Computed values

| formula | space group | theory | result |
|---|---|---|---|
| SO6I2 | C2/c | PET-OMat-S+D3(BJ) (machine-learned potential) | cell volume 596.9 Å³; number of formula units Z 4; volume per atom 16.58 Å³ |
| ZrNiB4 | Cmmm | PBEsol | unit cell volume (Z = 4) 209.4 Å³ |